Simulation summary

1. Tl2Ba2Pb2Mg3Ge4S16 (space group I-42d): HSE volume of the unit cell 2987 Å³, number of formula units Z 4